Calculated properties

Formula; Symmetry; Theory; Remark; Result
Tl2PoO3; Pnma; r2SCAN+rVV10; -; unit cell volume (24 atoms) 482.6 Å³
Al5CoY; P4/mmm; MACE-MPA-0 (machine-learned potential); -; unit cell volume (7 atoms) 120.6 Å³
CuMnZr2; P4/mmm; r2SCAN; -; "unit cell volume 72.52 Å³; number of atoms in the cell 4"
RhIn6; P4/mmm; SevenNet-0 (machine-learned potential); doubtful: it relaxed to a cell whose proportions differ from the given one's by over 8%; unit cell volume (7 atoms) 176.2 Å³
Cd2RbCsP2; P4mm; PET-MAD-S 1.6 (machine-learned potential); -; "unit cell volume 172.9 Å³; number of formula units Z 1"
Cs2PbSi; P-42c; HSE06; -; "unit cell volume 2948 Å³; number of atoms in the cell 64; volume per atom 46.07 Å³"
Ti2Ta3Si4; P21/c; r2SCAN; -; unit cell volume (18 atoms) 280.5 Å³
Er3Sb2Se; Immm; r2SCAN; -; unit cell volume (12 atoms) 322.8 Å³